{"formula": "gold monosulfide (AuS)", "sg": "C2/m, No. 12", "case": "-1.5% (100) biaxial strain", "xc": "AM05", "calculated VBM–CBM gap [eV]": 0.73}
{"formula": "Cs5HBr4", "sg": "I4/mmm", "xc": "r2SCAN+rVV10", "calculated VBM–CBM gap [eV]": 3.21}
{"formula": "Rb4KPu3O12", "sg": "Im-3m, No. 229", "xc": "HSE06", "calculated VBM–CBM gap [eV]": 2.22}
{"formula": "Cu2GaBTe4", "sg": "I-4, No. 82", "case": "+1% [100] uniaxial strain, lateral dimensions fixed", "xc": "TASK", "calculated VBM–CBM gap [eV]": 1.28}
{"formula": "KMgSb", "sg": "P4/nmm, No. 129", "xc": "r2SCAN+rVV10", "calculated VBM–CBM gap [eV]": 1.73}
{"formula": "NaSc3Ga4Hf2N10", "sg": "R3m, No. 160", "xc": "HSE06", "calculated VBM–CBM gap [eV]": 0.00}
{"formula": "Ba3VNbO8", "sg": "R-3m, No. 166", "case": "randomly substituted solid solution", "xc": "HSE06", "calculated VBM–CBM gap [eV]": 5.52}
{"formula": "NaLi2PuCl6", "sg": "R3", "xc": "r²SCAN", "calculated VBM–CBM gap [eV]": 1.14}
{"formula": "Na2HfCl4Br2", "sg": "C2/m, No. 12", "xc": "r2SCAN0", "calculated VBM–CBM gap [eV]": 6.10}
{"formula": "Y2Pd4CuP3", "sg": "P-4m2, No. 115", "xc": "r²SCAN", "calculated VBM–CBM gap [eV]": 0.00}
{"formula": "ordered PbSi1.5Ge2.5", "sg": "R3m, No. 160", "case": "constrained to the Sn2Si3Ge5 lattice", "xc": "HISS+SOC", "calculated VBM–CBM gap [eV]": 0.00}
{"formula": "C15H14O6", "sg": "P21", "xc": "HSE06", "calculated VBM–CBM gap [eV]": 4.82}